Calculated properties

formula; symmetry; method; E_hull [meV atom⁻¹]; crystal binding energy relative to isolated atoms [eV per atom]; density [g/cm^3]
Ba2OF2; P4_2/mcm; DFT-r2SCAN; 100; 5.25; 4.38
C9H12N8; P-1; r²SCAN+rVV10; 140; 4.76; 1.49